Computed values

1. CsK$_{2}$O$_{8}$P$_{2}$Sc (No. 164), temperature: 300 K: r²SCAN isochoric heat capacity Cv 2.03 MJ/(m³ K)
2. alpha-gallium(III) phosphate (No. 152), temperature: 300 K: r²SCAN isochoric heat capacity Cv 2.07 MJ/(m³ K)
3. FeGa$_{2}$O$_{12}$P$_{3}$ (No. 5), temperature: 300 K: r²SCAN+U isochoric heat capacity Cv 2.03 MJ/(m³ K)